DFT-r2SCAN run on cubic ScEu₂SbO₆ in Fm3̄m, No. 225, 121Sb Mössbauer effect finished: δ_IS (Sb, rel. to InSb) = 8.89 mm/s, Sb Mössbauer quadrupole coupling constant e²qQ = 0.00 mm/s
r²SCAN+rVV10 run on tetragonal Ga₂GeSb in I4̄2d, No. 122, 121Sb Mössbauer effect finished: δ_IS (Sb, rel. to InSb) = 0.02 mm/s, Sb Mössbauer quadrupole coupling constant e²qQ = -0.06 mm/s, Sb-site V_zz = 0.142 ×10²¹ V/m², electric field gradient asymmetry η at the antimony nucleus = 0.00
r²SCAN+rVV10 run on hexagonal AgCaSb in P6₃/mmc, No. 194, 121Sb Mössbauer effect finished: δ_IS (Sb, rel. to InSb) = 1.81 mm/s, Sb Mössbauer quadrupole coupling constant e²qQ = 5.45 mm/s, Sb-site V_zz = -12.4 ×10²¹ V/m², electric field gradient asymmetry η at the antimony nucleus = 0.00
DFT-r2SCAN run on rhombohedral Pd₆Ba₂BSb in R3̄m, No. 166, 121Sb Mössbauer effect finished: δ_IS (Sb, rel. to InSb) = 2.21 mm/s, Sb Mössbauer quadrupole coupling constant e²qQ = 0.09 mm/s, Sb-site V_zz = -0.20 ×10²¹ V/m², electric field gradient asymmetry η at the antimony nucleus = 0.00
r²SCAN+rVV10 run on orthorhombic ordered LaSb₀.₂₅As₀.₇₅ in Pmmm, No. 47, 121Sb Mössbauer effect finished: δ_IS (Sb, rel. to InSb) = 0.97 mm/s, Sb Mössbauer quadrupole coupling constant e²qQ = 0.95 mm/s, Sb-site V_zz = -2.17 ×10²¹ V/m², electric field gradient asymmetry η at the antimony nucleus = 0.45
r²SCAN+rVV10 run on monoclinic SnY₆Sb₂Te₃ in C2/m, No. 12, 121Sb Mössbauer effect finished: δ_IS (Sb, rel. to InSb) = 1.67 mm/s, Sb Mössbauer quadrupole coupling constant e²qQ = -0.72 mm/s, Sb-site V_zz = 1.64 ×10²¹ V/m², electric field gradient asymmetry η at the antimony nucleus = 0.30
r²SCAN+rVV10 run on tetragonal EuFrSb in P4/nmm, No. 129, 121Sb Mössbauer effect finished: δ_IS (Sb, rel. to InSb) = 1.17 mm/s, Sb Mössbauer quadrupole coupling constant e²qQ = -2.20 mm/s, Sb-site V_zz = 5.02 ×10²¹ V/m², electric field gradient asymmetry η at the antimony nucleus = 0.00
DFT-r2SCAN run on tetragonal Ni₁₅Fe₄Sb in P4/mmm, No. 123, 121Sb Mössbauer effect finished: δ_IS (Sb, rel. to InSb) = 2.95 mm/s, Sb Mössbauer quadrupole coupling constant e²qQ = -2.93 mm/s, Sb-site V_zz = 6.68 ×10²¹ V/m², electric field gradient asymmetry η at the antimony nucleus = 0.00
r²SCAN+rVV10 run on orthorhombic BiMgSr₂Sb in Cmc2₁, No. 36, 121Sb Mössbauer effect finished: δ_IS (Sb, rel. to InSb) = 1.34 mm/s, Sb Mössbauer quadrupole coupling constant e²qQ = 3.90 mm/s, Sb-site V_zz = -8.90 ×10²¹ V/m², electric field gradient asymmetry η at the antimony nucleus = 0.13
DFT-r2SCAN run on monoclinic Pd₈Ge₂Sb in C2/m, No. 12, 121Sb Mössbauer effect finished: δ_IS (Sb, rel. to InSb) = 1.56 mm/s, Sb Mössbauer quadrupole coupling constant e²qQ = 4.45 mm/s, Sb-site V_zz = -10.2 ×10²¹ V/m², electric field gradient asymmetry η at the antimony nucleus = 0.75
r²SCAN+rVV10 run on tetragonal Ca₂SbAs₂ in P4/mbm, No. 127, 121Sb Mössbauer effect finished: δ_IS (Sb, rel. to InSb) = -3.51 mm/s, Sb Mössbauer quadrupole coupling constant e²qQ = 12.26 mm/s, Sb-site V_zz = -28.0 ×10²¹ V/m², electric field gradient asymmetry η at the antimony nucleus = 0.00
r²SCAN+rVV10 run on monoclinic Bi₁₁Sb in Cm, No. 8, 121Sb Mössbauer effect finished: δ_IS (Sb, rel. to InSb) = -2.40 mm/s, Sb Mössbauer quadrupole coupling constant e²qQ = 2.42 mm/s, Sb-site V_zz = -5.51 ×10²¹ V/m²